DFT results

LaRuIrBe₂ (I4̄m2, no. 119); r2SCAN meta-GGA; volume of the conventional unit cell (Z = 2): 166.7 Å³
Sr₄SnAs (Cmcm, no. 63); PET-OMAD-S (machine-learned potential); unit cell volume (Z = 4): 825.9 Å³; volume per atom: 34.41 Å³
SnZn₄Se₅ (I4/mmm, no. 139); DFT (PBEsol); volume of the conventional unit cell (20 atoms): 399.1 Å³
Li₂SrGeS₄ (I4̄2m, no. 121); PET-OMAD-S (machine-learned potential); cell volume: 326.1 Å³; number of atoms in the cell: 16; volume per atom: 20.38 Å³